Calculated properties

Q: What does r2SCAN meta-GGA give for Sr3Pt2Sn4 in C2/m, no. 12?
A: The states at the Fermi level is 0.44 per eV per atom.